Q: What does DFT (r2SCAN) give for hexagonal Sc3Zr (P-6m2)?
A: The ε_2^inter(3 eV) is 11 and the ε_2^inter(5 eV) is 4.2.

Task: estimate the DFT (r2SCAN) result for tetragonal antiperovskite Cr3AsN.
Answer: ε_2^inter(0.5 eV) 34, ε_2^inter(0.75 eV) 20, ε_2^inter(1 eV) 27, ε_2^inter(1.25 eV) 28, ε_2^inter(1.5 eV) 23 and ε_2^inter(2 eV) 18

Q: What does DFT (r2SCAN) give for orthorhombic Mg2Pt3Au3 (Pmmm)?
A: The ε_2^inter(0.5 eV) is 31, the ε_2^inter(0.75 eV) is 28, the ε_2^inter(1 eV) is 30, the ε_2^inter(1.25 eV) is 36, the ε_2^inter(1.5 eV) is 30 and the ε_2^inter(2 eV) is 25.

Task: estimate the r2SCAN+rVV10 result for monoclinic Ba3Au4Sb2 (C2/m).
Answer: ε_2^inter(3 eV) 6.5 and ε_2^inter(5 eV) 7.4

Q: What does DFT (r2SCAN) give for cubic HfNi4Zn (F-43m)?
A: The ε_2^inter(3 eV) is 13 and the ε_2^inter(5 eV) is 9.5.

Task: estimate the DFT (r2SCAN) result for orthorhombic Mo4BeB3 (Pmm2).
Answer: ε_2^inter(0.5 eV) 70, ε_2^inter(0.75 eV) 41, ε_2^inter(1 eV) 34, ε_2^inter(1.25 eV) 29, ε_2^inter(1.5 eV) 27 and ε_2^inter(2 eV) 18

Task: estimate the DFT (r2SCAN) result for orthorhombic Cu2AuIn (Pmmn).
Answer: ε_2^inter(3 eV) 11 and ε_2^inter(5 eV) 4.7

Task: estimate the DFT (r2SCAN) result for Sc6RuTe2 (P-62m).
Answer: ε_2^inter(3 eV) 13 and ε_2^inter(5 eV) 7.8

Q: What does DFT (r2SCAN) give for monoclinic Mg7Ag3 (C2/m)?
A: The ε_2^inter(0.5 eV) is 86, the ε_2^inter(0.75 eV) is 58, the ε_2^inter(1 eV) is 55, the ε_2^inter(1.25 eV) is 39, the ε_2^inter(1.5 eV) is 35 and the ε_2^inter(2 eV) is 16.

Task: estimate the r2SCAN+rVV10 result for TlAuSe (Imma).
Answer: ε_2^inter(0.5 eV) 1.5, ε_2^inter(0.75 eV) 3.0, ε_2^inter(1 eV) 3.6, ε_2^inter(1.25 eV) 4.9, ε_2^inter(1.5 eV) 4.9 and ε_2^inter(2 eV) 9.1

Q: What does DFT (r2SCAN) give for tetragonal SrGa6 (P4/mmm)?
A: The ε_2^inter(0.5 eV) is 24, the ε_2^inter(0.75 eV) is 23, the ε_2^inter(1 eV) is 21, the ε_2^inter(1.25 eV) is 30, the ε_2^inter(1.5 eV) is 38 and the ε_2^inter(2 eV) is 30.

Q: What does DFT (r2SCAN) give for hexagonal TiRhGa (P-62m)?
A: The ε_2^inter(3 eV) is 19 and the ε_2^inter(5 eV) is 10.